First-principles data

| Crystal | Space group | Functional | Result |
|---|---|---|---|
| BaHgAsH | P4/nmm | PET-MAD-S 1.6 (machine-learned potential) | volume of the unit cell (Z = 2) 185.4 Å³; volume per atom 23.17 Å³ |
| Zn3SSeTe | P3m1 | GGA-PBE | cell volume (6 atoms) 145.9 Å³ |
| LiMgAlH6 | P321 | r2SCAN+rVV10 | unit-cell volume 236.0 Å³; number of formula units Z 3 |
| Cd14O(BO3)8 | P1 | r²SCAN | cell volume V 584.2 Å³; number of atoms in the cell 47; volume per atom 12.43 Å³ |
| Ti2Ni2In | P42/mnm | r²SCAN | cell volume V 294.4 Å³; number of formula units Z 4 |
| Rb2MgGeO4 | I-4 | GGA-PBEsol | cell volume V (16 atoms) 264.6 Å³ |
| Ge2ZrTiO6 | Pm | MACE-MPA-0 (machine-learned potential) | volume of the conventional unit cell 140.7 Å³; number of atoms in the cell 10 |
| VNb3N4 | R-3m | PET-OMat-S (machine-learned potential) | unit-cell volume (hexagonal axes) 251.8 Å³; number of atoms in the cell 24 |
| Sc3Al | P6_3/mmc | r²SCAN | volume of the conventional unit cell 174.5 Å³; number of atoms in the cell 8 |
| Al5PBi2Sb2 | Imm2 | DFT-LDA | volume of the conventional unit cell 547.3 Å³; number of formula units Z 2 |
| RhIr | R-3m | r²SCAN | unit-cell volume (hexagonal axes, Z = 3) 83.70 Å³ |
| Heusler ScPd2Al | Fm-3m | r²SCAN | unit cell volume (Z = 4) 256.8 Å³; volume per atom 16.05 Å³ |
| Ca3MoO5 | P-1 | r²SCAN | volume of the unit cell 472.7 Å³; number of formula units Z 4 |
| SnGe3S8 | P1 | r²SCAN | unit cell volume (12 atoms) 300.9 Å³ |
| LiZn2ScS4 | P3m1 | r2SCAN+rVV10 | conventional cell volume (8 atoms) 156.6 Å³ |
| KTaO3 | Cmmm | HSE | unit-cell volume 268.1 Å³; number of formula units Z 4; volume per atom 13.40 Å³ |